Simulation summary

Tc3Ge (P63/mmc), (11-20) surface
functional: DFT-r2SCAN
surface formation energy: 1.80 J m-2

tetragonal TlSn$_{2}$Br$_{5}$(001) surface (I4/mcm, No. 140), half a layer of Sn$_{2}$Br termination above 2 Br
functional: r2SCAN+rVV10
surface formation energy: 0.30 J m-2